crystal; symmetry; functional; result
Sn4S6TeSe; R3m; PBEsol; "volume of the conventional unit cell (hexagonal axes) 891.3 Å³; number of atoms in the cell 36"
TiRu3; Pm-3m; r2SCAN; volume of the conventional unit cell (4 atoms) 56.19 Å³
Na2ZrI6; R-3; HSE06+D3; "volume of the conventional unit cell (hexagonal axes) 948.8 Å³; number of formula units Z 3"
Fe4SiO5(PO4)F; P2/m; r2SCAN+U; "volume of the conventional unit cell (32 atoms) 399.4 Å³; volume per atom 12.48 Å³"